First-principles data

| Crystal | Space group | Method | Compression modulus [GPa] | observed |
|---|---|---|---|---|
| Co5Al4Si | P4/mmm | PET-OMat-S (machine-learned potential) | 181 | - |
| Y2SiO4(CO3) | P-1 | r²SCAN | 138 | - |
| Ca5Ta4O15 | P-3c1 | r²SCAN | 157 | - |
| YZr2Pd9 | P4/mmm | r²SCAN | 168 | - |
| Cd2Be4S5Se | R3m | PET-OMAD-S (machine-learned potential) | 74 | - |
| InGaBr6 | C2 | rVV10 | 18 | - |
| SrLa5In4 | P4/mmm | r²SCAN | 35 | - |
| CePt3 | Pm-3m | r²SCAN | 188 | - |
| CsMoO3(IO3) | Pna21 | r²SCAN | 35 | - |
| CaO | P63/mmc | r²SCAN | 115 | CaO (rocksalt (B1), Fm-3m): bulk modulus = 110 GPa (approximate value) |
| Y3SiN | Cmcm | r²SCAN | 96 | - |
| ZrPt5Ga | P4/mmm | r²SCAN | 212 | - |
| Mg3Zr2Ga3 | Pmmm | r²SCAN | 83 | - |
| Pt3Au2 | P-3m1 | PET-MAD-S 1.6 (machine-learned potential) | 187 | - |
| TaV3Mo8 | Cmmm | r²SCAN | 249 | - |
| SrCr2Sb2 | P-3m1 | PBEsol | 50 | - |